Simulation summary

formula & symmetry & method & remark & result \\
\hline
thallium indium sulfide-III & - & HSE06 + SOC & - & undoped Seebeck coefficient with scattering by density of states (600 K) -367 μV/K; undoped Seebeck coefficient with scattering by density of states (900 K) -254 μV/K \\
Zn$_2$Ge$_2$As$_3$P & C2, No. 5 & HSE06 + SOC & - & undoped Seebeck coefficient with scattering by density of states (900 K) -546 μV/K \\
Bi$_2$Sr$_4$O & I4/mmm, No. 139 & r²SCAN + SOC & The undoped crystal's own electrons and holes change the coefficient by 10 μV/K or more up to 10¹⁸ per cm³ at 900 K, and the second set's often at heavier doping and lower temperature too. Those values hang on the gap, and on giving electrons and holes the same relaxation time. r2SCAN usually makes a gap too narrow. HSE06 gives these bands a gap of 0.86 eV & undoped Seebeck coefficient with scattering by density of states (600 K) -318 μV/K; undoped Seebeck coefficient with scattering by density of states (900 K) -226 μV/K \\
AuRbBr$_3$ & C2/m, No. 12 & HSE06 + SOC & - & undoped Seebeck coefficient with scattering by density of states (600 K) -278 μV/K; undoped Seebeck coefficient with scattering by density of states (900 K) -260 μV/K \\
Sn$_2$Bi$_2$Se$_5$ & P-3m1, No. 164 & r²SCAN + SOC & The undoped crystal's own electrons and holes change the coefficient by 10 μV/K or more up to 10¹⁹ per cm³ at 300 K, up to 10²⁰ at 600 K and up to 10²⁰ at 900 K, and the second set's often at heavier doping and lower temperature too. Those values hang on the gap, and on giving electrons and holes the same relaxation time. r2SCAN usually makes a gap too narrow. HSE06 gives these bands a gap of 0.14 eV & undoped Seebeck coefficient with scattering by density of states (300 K) -53 μV/K; undoped Seebeck coefficient with scattering by density of states (600 K) -33 μV/K; undoped Seebeck coefficient with scattering by density of states (900 K) -55 μV/K \\
InAuSe$_2$ & I-42m, No. 121 & r²SCAN + SOC & - & undoped Seebeck coefficient with scattering by density of states (900 K) -897 μV/K \\
Ba$_5$Sb$_3$F & I4/mcm, No. 140 & HSE06 + SOC & - & undoped Seebeck coefficient with scattering by density of states (900 K) 135 μV/K \\
AgAlSnS4 & Imma & HSE06 + SOC & - & undoped Seebeck coefficient with scattering by density of states (900 K) -734 μV/K \\
GaNa$_5$Ge$_2$ & P2$_1$/m, No. 11 & HSE06 + SOC & - & undoped Seebeck coefficient with scattering by density of states (300 K) -617 μV/K; undoped Seebeck coefficient with scattering by density of states (600 K) -304 μV/K; undoped Seebeck coefficient with scattering by density of states (900 K) -210 μV/K \\
SnNS & P2$_1$/c, No. 14 & r²SCAN + SOC & - & undoped Seebeck coefficient with scattering by density of states (900 K) -170 μV/K \\
Nb$_3$CuO$_8$ & P2$_1$/c, No. 14 & r²SCAN + SOC & The undoped crystal's own electrons and holes change the coefficient by 10 μV/K or more up to 10¹⁹ per cm³ at 600 K and up to 10²⁰ at 900 K, and the second set's often at heavier doping and lower temperature too. Those values, of which some even have their sign reversed, hang on the gap, and on giving electrons and holes the same relaxation time. r2SCAN usually makes a gap too narrow. HSE06 gives these bands a gap of 1.76 eV; The holes are so heavy that they may hop rather than move in bands, which the calculation assumes & undoped Seebeck coefficient with scattering by density of states (600 K) -339 μV/K; undoped Seebeck coefficient with scattering by density of states (900 K) -266 μV/K \\
half-Heusler HfIrBi & F-43m & HSE06 + SOC & - & undoped Seebeck coefficient with scattering by density of states (300 K) -30 μV/K; undoped Seebeck coefficient with scattering by density of states (600 K) -29 μV/K; undoped Seebeck coefficient with scattering by density of states (900 K) -31 μV/K \\
InTi$_2$C MAX phase & - & HSE06 + SOC & - & undoped Seebeck coefficient with scattering by density of states (900 K) 12 μV/K \\
InBiSe$_3$ & Cmc2$_1$, No. 36 & r²SCAN + SOC & The undoped crystal's own electrons and holes change the coefficient by 10 μV/K or more up to 10¹⁸ per cm³ at 900 K, and the second set's often at heavier doping and lower temperature too. Those values hang on the gap, and on giving electrons and holes the same relaxation time. r2SCAN usually makes a gap too narrow. HSE06 gives these bands a gap of 1.15 eV & undoped Seebeck coefficient with scattering by density of states (600 K) -733 μV/K; undoped Seebeck coefficient with scattering by density of states (900 K) -485 μV/K \\
half-Heusler AlLiGe & - & HSE06 + SOC & - & undoped Seebeck coefficient with scattering by density of states (300 K) 67 μV/K; undoped Seebeck coefficient with scattering by density of states (600 K) -31 μV/K; undoped Seebeck coefficient with scattering by density of states (900 K) -45 μV/K \\
lanthanum silver oxysulfide & P4/nmm, No. 129 & r²SCAN + SOC & - & undoped Seebeck coefficient with scattering by density of states (900 K) -929 μV/K \\
PtGeS & Pca2$_1$, No. 29 & HSE06 + SOC & - & undoped Seebeck coefficient with scattering by density of states (900 K) -633 μV/K \\
In$_2$Te$_2$S & C2/m, No. 12 & HSE06 + SOC & - & undoped Seebeck coefficient with scattering by density of states (900 K) -620 μV/K \\
Cd$_4$TeSe$_3$ & Pmm2, No. 25 & HSE06 + SOC & - & undoped Seebeck coefficient with scattering by density of states (600 K) -970 μV/K; undoped Seebeck coefficient with scattering by density of states (900 K) -648 μV/K \\
HgAg$_2$SiTeSe$_3$ & Cm, No. 8 & HSE06 + SOC & - & undoped Seebeck coefficient with scattering by density of states (600 K) -653 μV/K; undoped Seebeck coefficient with scattering by density of states (900 K) -423 μV/K \\
CuPt-ordered GaInP$_2$ & - & r²SCAN + SOC & - & undoped Seebeck coefficient with scattering by density of states (600 K) -879 μV/K; undoped Seebeck coefficient with scattering by density of states (900 K) -583 μV/K \\
tungstia & Pnma, No. 62 & r²SCAN + SOC & The undoped crystal's own electrons and holes change the coefficient by 10 μV/K or more up to 10¹⁹ per cm³ at 900 K, and the second set's often at heavier doping and lower temperature too. Those values hang on the gap, and on giving electrons and holes the same relaxation time. r2SCAN usually makes a gap too narrow. HSE06 gives these bands a gap of 1.95 eV & undoped Seebeck coefficient with scattering by density of states (900 K) -649 μV/K \\
AgCuTiTe3 & C2/m & HSE06 + SOC & - & undoped Seebeck coefficient with scattering by density of states (300 K) 352 μV/K; undoped Seebeck coefficient with scattering by density of states (600 K) 115 μV/K; undoped Seebeck coefficient with scattering by density of states (900 K) 58 μV/K \\
Ga$_2$Sr$_3$O$_6$ & I4/mmm, No. 139 & r²SCAN + SOC & - & undoped Seebeck coefficient with scattering by density of states (900 K) -961 μV/K \\